| crystal | symmetry | case | method | cleaving energy [J m⁻²] |
|---|---|---|---|---|
| monoclinic ordered Hf0.75Ti0.25S2 | P2/m | two-dimensional crystal, 1-layer | rev-vdW-DF2 | 0.33 |